First-principles data

compound	space group	method	DOS within ~0.4 eV of E$_{F}$ [states/eV per atom]	maximum zone-centre vibrational frequency of the computational cell [cm-1]
monoclinic Sn$_{2}$S$_{3}$	C2/m	r2SCAN+rVV10	0.334	296.2